DFT results

With r2SCAN, we obtain for Ga$_{4}$NP$_{2}$As [R3m] a conventional cell volume (hexagonal axes) of 445.6 Å³, a number of atoms in the cell of 24 and a volume per atom of 18.57 Å³.
With PBE, we obtain for ZrTiGe$_{2}$ [R$\bar{3}$m] a conventional cell volume (hexagonal axes) of 228.8 Å³, a number of formula units Z of 3 and a volume per atom of 19.07 Å³.
Calculations on CePdSb [P6$_{3}$/mmc] with HISS yield a conventional cell volume (Z = 2) of 148.6 Å³.
Calculations on strontium digallide [P6/mmm] with PET-OMat-S (machine-learned potential) yield a conventional cell volume (Z = 1) of 79.09 Å³.
Calculations on AgCuZn$_{2}$ [P6$_{3}$/mmc] with PBEsol yield a conventional cell volume of 116.9 Å³ and a number of formula units Z of 2.
Calculations on wurtz-kesterite Li$_{2}$ZnSnSe$_{4}$ with r2SCAN yield a conventional cell volume of 398.2 Å³, a number of atoms in the cell of 16 and a volume per atom of 24.89 Å³.
With r2SCAN, we obtain for CaSn$_{3}$Se$_{2}$S$_{2}$ [P4/mmm] a conventional cell volume of 205.5 Å³ and a number of atoms in the cell of 8.
With r²SCAN+D3(BJ)-ATM, we obtain for ordered In$_{0.8}$Al$_{0.2}$P$_{0.6}$Sb$_{0.4}$ [I$\bar{4}$m2] a conventional cell volume (20 atoms) of 557.4 Å³.
Calculations on ordered Cd$_{0.75}$Zn$_{0.25}$Te [Amm2] with PET-OMat-S (machine-learned potential) yield a conventional cell volume of 553.5 Å³ and a number of atoms in the cell of 16.
With PET-MAD-S 1.6 (machine-learned potential), we obtain for TaNbAl$_{6}$ [C2/m] a conventional cell volume of 251.0 Å³ and a number of formula units Z of 2.
Calculations on Cu$_{4}$TiSe$_{4}$ [P$\bar{4}$3m] with r2SCAN yield a conventional cell volume (9 atoms) of 176.9 Å³.
With PBEsol, we obtain for ZnSiPSb [Pmm2] a conventional cell volume (4 atoms) of 90.56 Å³.
With r2SCAN, we obtain for LaCu$_{2}$InSn [P4/nmm] a conventional cell volume (Z = 2) of 213.8 Å³.
With r²SCAN+U, we obtain for Gd$_{7}$Cu$_{16}$TaO$_{32}$ [P2] a conventional cell volume (Z = 1) of 614.3 Å³.
Calculations on IrGe [P6$_{3}$/mmc] with r2SCAN yield a conventional cell volume (Z = 2) of 64.68 Å³.
With r2SCAN, we obtain for Ca$_{2}$Pd$_{3}$Al$_{9}$ [C2/c] a conventional cell volume (Z = 4) of 959.3 Å³.
Calculations on ordered Sn$_{0.25}$Ge$_{0.75}$ [P3m1] with LDA yield a conventional cell volume (4 atoms) of 100.0 Å³.
With HSE06, we obtain for Hf$_{6}$Nb$_{2}$MoIn$_{3}$ [Cmmm] a conventional cell volume of 496.9 Å³ and a number of atoms in the cell of 24.
Calculations on Hf$_{3}$Se [Cmcm] with r²SCAN+rVV10 yield a conventional cell volume of 316.3 Å³, a number of atoms in the cell of 16 and a volume per atom of 19.77 Å³.
With r²SCAN+rVV10, we obtain for Ba$_{2}$CuS$_{2}$Br$_{2}$ [I4/mmm] a conventional cell volume of 378.0 Å³ and a number of atoms in the cell of 14.
With HISS, we obtain for RuSn3Pb5 [Amm2] a conventional cell volume (Z = 2) of 484.5 Å³.
With r2SCAN, we obtain for MgNiF$_{4}$ [Cmmm] a conventional cell volume of 131.5 Å³ and a number of formula units Z of 2.
Calculations on Tl$_{2}$Cu$_{11}$Se$_{7}$ [I4/mmm] with r2SCAN yield a conventional cell volume (Z = 2) of 734.8 Å³.
With MACE-MPA-0+D3(BJ) (machine-learned potential), we obtain for KNa2Sc3Se6 [Cm] a conventional cell volume of 572.0 Å³ and a number of atoms in the cell of 24.